Calculated properties

amorphous In₀.₃₉Zn₀.₃₂Sn₀.₂₉O₁.₄₈₅
functional: r2SCAN+rVV10
remark: a learned potential made the glass
mean Born charge (In): 3.27 e
mean Born charge (O): -2.11 e
mean Born charge (Sn): 3.99 e
mean Born charge (Zn): 2.18 e

amorphous Al60Mg33Si7 oxide
functional: r2SCAN+rVV10
remark: a learned potential made the glass
mean Born charge (Al): 2.67 e
mean Born charge (Mg): 2.02 e
mean Born charge (O): -1.81 e
mean Born charge (Si): 3.07 e

amorphous In₀.₉Si₀.₁O₁.₅₅
functional: r2SCAN+rVV10
remark: a learned potential made the glass
mean Born charge (In): 3.25 e
mean Born charge (O): -2.10 e
mean Born charge (Si): 3.25 e

amorphous As50S50
functional: r2SCAN+rVV10
remark: a learned potential made the glass
mean Born charge (As): 1.32 e
mean Born charge (S): -1.32 e

amorphous Ta₀.₃₁Ti₀.₂₇Zr₀.₂₇Y₀.₁₅O₂.₀₈
functional: r2SCAN+rVV10
remark: a learned potential made the glass
mean Born charge (O): -2.51 e
mean Born charge (Ta): 5.89 e
mean Born charge (Ti): 4.99 e
mean Born charge (Y): 4.13 e
mean Born charge (Zr): 5.33 e

amorphous Al51Si49 oxynitride with 37% N
functional: r2SCAN+rVV10
remark: a learned potential made the glass
mean Born charge (Al): 2.76 e
mean Born charge (N): -2.21 e
mean Born charge (O): -1.90 e
mean Born charge (Si): 3.16 e

amorphous Zn₀.₆₂Ga₀.₁₇Si₀.₁₂In₀.₀₉O₁.₂₅
functional: r2SCAN+rVV10
remark: a learned potential made the glass
mean Born charge (Ga): 2.84 e
mean Born charge (In): 3.23 e
mean Born charge (O): -1.97 e
mean Born charge (Si): 3.19 e
mean Born charge (Zn): 2.11 e

amorphous Ti₀.₅₉Al₀.₂₉Ta₀.₁₂O₁.₉₁₅
functional: r2SCAN+rVV10
remark: a learned potential made the glass
mean Born charge (Al): 3.26 e
mean Born charge (O): -2.36 e
mean Born charge (Ta): 5.89 e
mean Born charge (Ti): 4.86 e